With DFT-PBE, we obtain for NiSbS4 in P2/m, no. 10 (remark: doubtful: it relaxed to a cell whose proportions differ from the given one's by over 8%) a unit-cell volume (Z = 1) of 125.5 Å³. With DFT-PBEsol, we obtain for cubic CaSiO3 perovskite in Pm-3m, no. 221 a conventional cell volume (5 atoms) of 45.52 Å³. With DFT-r2SCAN, we obtain for Mo2Pd in C2/m, no. 12 a volume of the conventional unit cell (Z = 16) of 738.2 Å³. With DFT-HSE06, we obtain for ZnGe5As2 in P-4m2, no. 115 a cell volume V of 366.2 Å³, a number of atoms in the cell of 16 and a volume per atom of 22.89 Å³. With r²SCAN-L, we obtain for Cu2NiIn in P4/mmm, no. 123 a cell volume V of 54.60 Å³ and a number of formula units Z of 1. With DFT-r2SCAN, we obtain for Ce2O3 in P-3m1, no. 164 a unit cell volume of 78.70 Å³ and a number of atoms in the cell of 5. Calculations on Sc2HfNb3N6 in C2/m, no. 12 with DFT-r2SCAN yield a volume of the conventional unit cell (24 atoms) of 263.8 Å³ and a volume per atom of 10.99 Å³. With DFT-HSE06, we obtain for In3BP3Sb in Amm2, no. 38 a unit cell volume of 377.8 Å³, a number of atoms in the cell of 16 and a volume per atom of 23.61 Å³. Calculations on Mg2SiO4 in Fd-3m with PET-OMat-S+D3(BJ) (machine-learned potential) yield a unit cell volume (56 atoms) of 528.9 Å³. With rev-vdW-DF2, we obtain for YSI in Pmmn, no. 59 a unit cell volume of 202.8 Å³, a number of atoms in the cell of 6 and a volume per atom of 33.80 Å³. With PET-MAD-S 1.6 (machine-learned potential), we obtain for Ag3As in Pmm2, no. 25 a unit cell volume (4 atoms) of 70.86 Å³. With DFT-PBEsol, we obtain for Hf2Pd in I4/mmm, no. 139 a cell volume (6 atoms) of 112.9 Å³. Calculations on ThGa in I41/amd with revTPSS yield a unit-cell volume of 398.7 Å³ and a number of formula units Z of 8. With PET-OMat-S (machine-learned potential), we obtain for ScHfMn4 in P4/mmm a unit cell volume of 84.68 Å³ and a number of atoms in the cell of 6. With DFT-PBEsol, we obtain for Zr4PdAu in P4/mmm, no. 123 a conventional cell volume of 119.8 Å³ and a number of atoms in the cell of 6. Calculations on Sc2InAlO6 in R3 with DFT-PBE yield a conventional cell volume (hexagonal axes) of 683.6 Å³, a number of formula units Z of 6 and a volume per atom of 11.39 Å³. With DFT-r2SCAN, we obtain for NaBiO3 in Pnma, no. 62 a volume of the unit cell (Z = 4) of 258.4 Å³. With PET-OMat-S (machine-learned potential), we obtain for KGdCr2O6 in P4/mmm, no. 123 a unit-cell volume of 114.0 Å³ and a number of atoms in the cell of 10. Calculations on Tl4As3Bi in P-43m, no. 215 with GAM yield a volume of the unit cell of 300.7 Å³ and a number of formula units Z of 1. With DFT-r2SCAN, we obtain for Sr2RhTaO6 in P2_1/c, no. 14 a unit cell volume (Z = 2) of 250.2 Å³ and a volume per atom of 12.51 Å³. With r²SCAN+rVV10, we obtain for NiCO3·5H2O in P1, no. 1 a unit cell volume of 159.8 Å³ and a number of atoms in the cell of 20. With PBE+D3(BJ), we obtain for rhombohedral Sb2Se3 in R-3m a unit cell volume (hexagonal axes, Z = 3) of 394.0 Å³. Calculations on WIn2BiO8 in Cmmm, no. 65 with DFT-PBEsol yield a unit cell volume of 312.1 Å³, a number of atoms in the cell of 24 and a volume per atom of 13.00 Å³. Calculations on InGa5P3As3 in Pm, no. 6 with GFN1-xTB (tight binding) yield a conventional cell volume (12 atoms) of 281.3 Å³. With DFT-r2SCAN, we obtain for La2O(CN2)2 in Pm, no. 6 a conventional cell volume of 132.8 Å³, a number of atoms in the cell of 9 and a volume per atom of 14.75 Å³. With DFT-HSE06, we obtain for Te in Pm-3m a volume of the conventional unit cell of 31.52 Å³ and a number of atoms in the cell of 1. With optB86b-vdW, we obtain for Ti2PTe2 in R-3m a volume of the unit cell (hexagonal axes) of 325.2 Å³ and a number of formula units Z of 3. Calculations on GdAlO3 perovskite in Pnma, no. 62 with DFT-r2SCAN yield a conventional cell volume of 207.4 Å³ and a number of atoms in the cell of 20. With MACE-MPA-0 (machine-learned potential), we obtain for In2ScAlO6 in P4/mmm, no. 123 a cell volume V of 120.1 Å³ and a number of formula units Z of 1. Calculations on BaSrGa2Sn2 in P4mm, no. 99 with HISS yield a cell volume V (6 atoms) of 186.2 Å³ and a volume per atom of 31.03 Å³. Calculations on Li2CuSiS4 in Pmn2_1, no. 31 with DFT-r2SCAN yield a unit-cell volume (Z = 2) of 304.8 Å³. Calculations on Co2RuNi in Cmmm, no. 65 with MACE-MPA-0 (machine-learned potential) yield a cell volume of 94.90 Å³ and a number of atoms in the cell of 8.